* NbO(PO4) (niobium oxyphosphate) in C2/c: r2SCAN ρ_calc 3.79 g/cm^3, ΔE vs. competing phases 19 meV/atom, cohesive energy 6.11 eV atom⁻¹
* K3Hg6Sn4F23 in C2/m: r2SCAN ρ_calc 5.71 g/cm^3, ΔE vs. competing phases 21 meV/atom, cohesive energy 3.43 eV atom⁻¹
* AlB3N4 in Cm: PBEsol ρ_calc 3.419 g/cm^3, average distance from each atom to its closest neighbor 1.597 angstrom, a-axis length 9.970 angstrom, lattice parameter b 2.680 angstrom, lattice parameter c 4.713 angstrom, conventional-cell β 117.1 °
* KBaVS4 in P2_1/m: PBE ρ_calc 2.84 g/cm^3, ΔE vs. competing phases -53 meV/atom, cohesive energy 4.32 eV atom⁻¹
* Cs2CuO2 in P4_2/mbc: r2SCAN ρ_calc 5.16 g/cm^3, ΔE vs. competing phases 159 meV/atom, cohesive energy 3.19 eV atom⁻¹
* full-Heusler HfMnRh2: r2SCAN ρ_calc 11.66 g/cm^3, cohesive energy 5.95 eV atom⁻¹, Fermi-level density of states 0.26 per eV per atom
* IrSeI in C2/m: r²SCAN+D4 ρ_calc 8.61 g/cm^3, ΔE vs. competing phases 64 meV/atom
* RuIrZn2 in R-3m: r2SCAN ρ_calc 12.74 g/cm^3, cohesive energy 4.17 eV atom⁻¹, Fermi-level density of states 0.36 per eV per atom
* CsRbTe in Pnma: r2SCAN ρ_calc 3.79 g/cm^3, cohesive energy 2.42 eV atom⁻¹
* Li3GdSb2 in P-3m1: r2SCAN ρ_calc 5.39 g/cm^3, ΔE vs. competing phases -18 meV/atom, cohesive energy 3.27 eV atom⁻¹
* Ni3Sb4O6F6 in I-43m: r2SCAN ρ_calc 5.48 g/cm^3, ΔE vs. competing phases -29 meV/atom, cohesive energy 4.28 eV atom⁻¹; vs experiment: density = 5.501 g/cm³ (cubic, X-ray density)
* Ta3WNi4 in P4/mmm: r2SCAN ρ_calc 14.32 g/cm^3, ΔE vs. competing phases 37 meV/atom, cohesive energy 6.54 eV atom⁻¹, Fermi-level density of states 0.54 per eV per atom
* InGeSbTe4 in I-4m2: PBEsol ρ_calc 6.458 g/cm^3, average distance from each atom to its closest neighbor 2.953 angstrom, a-axis length 5.986 angstrom, lattice parameter c 11.76 angstrom, average In-site bond length (6 nearest neighbors) 2.988 angstrom; vs experiment: InGeSbTe4 (trigonal): density = 6.4722 g/cm³ (X-ray density from lattice parameters)
* MnF4 in Fdd2: r²SCAN+rVV10 ρ_calc 3.53 g/cm^3, cohesive energy 3.90 eV atom⁻¹
* H2O (water) in Cmc2_1: r2SCAN ρ_calc 0.98 g/cm^3, ΔE vs. competing phases -351 meV/atom, cohesive energy 3.55 eV atom⁻¹; vs experiment: density = 0.92 g/cm³ (ice XI (orthorhombic)); H2O (hexagonal, P63/mmc): cohesive energy = 3.3365 eV per atom (0 K)
* MnPt(CN)2 in C2/m: r2SCAN ρ_calc 6.83 g/cm^3, ΔE vs. competing phases 296 meV/atom, cohesive energy 5.58 eV atom⁻¹, Fermi-level density of states 0.09 per eV per atom